First-principles data

Task: estimate the GGA-PBEsol result for BaP10Si7 in P1.
Answer: unit cell volume (Z = 1) 361.6 Å³

Q: What does r2SCAN+rVV10 give for CdGaNO in Pca21?
A: The unit cell volume is 212.8 Å³, the number of formula units Z is 4 and the volume per atom is 13.30 Å³.